First-principles data

| Formula | Symmetry | Method | Electron density of states mass [m_e] | Effective density of conduction states at 300 K [per cm³] | Distance to the next conduction band of its spin [eV] | Hole mass [m_e] | Hole density of states mass [m_e] | Effective density of valence states at 300 K [per cm³] |
|---|---|---|---|---|---|---|---|---|
| Sc6TcO12 | R-3, No. 148 | DFT-r2SCAN | 13 | 1.1e+21 | 0.00 | 34 | 21 | 2.5e+21 |